KTlFeBr₅ (C2/c) | HSE06 | calculated least direct gap: 2.53 eV | calculated band gap with spin-orbit coupling: 2.47 eV
YCr(BO₃)₂ (R-3) | r2SCAN+U | isochoric specific heat at 298 K: 0.598 J/(g K)
La3Zn2 (Immm) | r2SCAN | volume: 28.2 Å³ per atom
TaNb₃Co₈Al₄ (Pm-3m) | r2SCAN | net magnetic moment: 0.50 μB per atom
Ca2Zn4Al3 (Cmce) | r2SCAN | width of hyperbolic range: 0.00 eV | mean interband ε2 from 800 to 2500 nm: 61
C₁₂H₁₈ (R-3) | r2SCAN+rVV10 | nearest neighbours (C–H): 1.09 Å | nearest neighbours (C–C): 1.40 Å
La₆NiSn₂ (Fm-3m) | r2SCAN | states at the Fermi level per eV per atom of its element (La 5d): 0.94 | states at the Fermi level per eV per atom of its element (La 4f): 0.13 | states at the Fermi level per eV per atom of its element (Ni 3d): 0.51 | states at the Fermi level per eV per atom of its element (Sn 5s): 0.009 | states at the Fermi level per eV per atom of its element (Sn 5p): 0.16
antiperovskite Mg₃BiN, Vac_Mg | HSE06 | transition level above valence band (0/-1): 0.00 eV | transition level below conduction band (0/-1): 1.26 eV | transition level above valence band (-1/-2): 0.03 eV | transition level below conduction band (-1/-2): 1.23 eV
Mo₂Mn₂₁C₆ (Fm-3m) | r2SCAN | formation energy: 0.02 eV per atom
RbPdI₂Br₆ (P1) | r2SCAN+rVV10 | distance to the next valence band of its spin: 0.33 eV
Hf2Ru2SiGe (P-6m2), 1 + 1 superlattice | PBEsol | bulk modulus: 195 GPa
Zn₇P₁₀ (Fdd2), electron carriers | HSE06 + spin-orbit coupling | Seebeck coefficient at 600 K (doping 1e+18 per cm³): -598 μV/K | Seebeck coefficient at 600 K (doping 1e+19 per cm³): -401 μV/K | Seebeck coefficient at 600 K (doping 1e+20 per cm³): -214 μV/K
BaCuAs (P63/mmc), holes | HSE06 + spin-orbit coupling | Seebeck coefficient at 300 K (doping 1e+18 per cm³): 151 μV/K | Seebeck coefficient at 300 K (doping 1e+19 per cm³): 127 μV/K | Seebeck coefficient at 300 K (doping 1e+20 per cm³): 67 μV/K
Pd₂Cu₅Zn (Pbam) | r2SCAN | field gradient Vzz (Pd): -1.84 ×10²¹ V/m² | field gradient's asymmetry (Pd): 0.10 | quadrupole coupling size (Pd): 29.3 MHz | highest NQR line (Pd): 8.79 MHz | field gradient Vzz (Zn): 3.68 ×10²¹ V/m² | field gradient's asymmetry (Zn): 0.02
orthorhombic Y₂TiO₅, Hᵢ | DD-RSH-CAM | transition level above valence band (+1/-1): 4.77 eV | transition level below conduction band (+1/-1): 2.14 eV
CaCuHg2F8 (P-1) | r2SCAN | mean electron effective mass: 0.93 electron masses
Hf2MnAl3 (P63/mmc) | r2SCAN | formation energy: -0.49 eV per atom
Gd2Zr2O7 (C2/m) | M08-SO | net magnetic moment: 1.27 μB per atom
AgTcCl4 (P-1) | r2SCAN+rVV10 | energy above hull: 12 meV/atom | cohesive energy: 3.40 eV/atom | density: 4.14 g/cm³
Ca₃Au₄Al₇ (C2/m) | r2SCAN | resistivity times mean free path along worst axis: 32.6 ×10⁻¹⁶ Ω m²
HgGeSe (P21/m), (001) surface, ending in half a plane of Hg over GeSe | r2SCAN+rVV10 | work function: 4.40 eV
Sr₂CrPaS₆ (P2₁/c), 600 K | r2SCAN | lattice thermal conductivity (a): 1.1 W/(m K) | lattice thermal conductivity (b): 1.3 W/(m K) | lattice thermal conductivity (c): 1.2 W/(m K)
Ba₃Zr₂O₆ (I4/mmm), (103)-oriented surface | r2SCAN | work function: 2.17 eV
La2PTe (R3m) | r2SCAN+rVV10 | volume: 30.7 Å³ per atom
AgBi₂InS₅ (Cmc2₁), Bi_Ag, defect formation energy minimized over growth conditions | r2SCAN with HSE06 band edges | formation energy with Fermi level at valence band top (charge -4): 7.91 eV
Sr2AgAuSb2 (P-6m2) | r2SCAN+rVV10 | sunlight absorbed by an opaque piece: 57 % | daylight through a 10 nm film: 17 % | width of hyperbolic range: 0.00 eV | mean interband ε2 from 800 to 2500 nm: 5.3
Fr2MnI5 (I4mm) | r2SCAN+U+rVV10 | formation energy: -1.15 eV per atom
Bi₄Ta₂O₁₁ (P-1), hole transport | HSE06 + spin-orbit coupling | Seebeck coefficient at 300 K (doping 1e+18 per cm³): 708 μV/K | Seebeck coefficient at 300 K (doping 1e+19 per cm³): 510 μV/K | Seebeck coefficient at 300 K (doping 1e+20 per cm³): 311 μV/K | Seebeck coefficient at 300 K (doping 1e+21 per cm³): 110 μV/K
Cs2Al2As2O7 (Imm2) | r2SCAN | formation energy: -2.31 eV per atom
Cu(SO₂)₂(PF₆)₂ (Fdd2) | r2SCAN | density: 2.84 g/cm³
TiRuSn (Pnma) | r2SCAN | magnetisation: 0.095 T | spin polarisation at Fermi level: -3 %
TaNiRuZn (F-43m) | r2SCAN | site moments (Ta): 0.03 μB | site moments (Ni): 0.27 μB | site moments (Ru): 0.12 μB